Calculated properties

HfZrAs$_{2}$ [#166] by DFT (r2SCAN) → E$_{f}$ -1.2 eV atom⁻¹
Sr2Zn2GeSn [P-6m2] by PET-OMat-S (machine-learned potential) → E$_{f}$ -0.5 eV atom⁻¹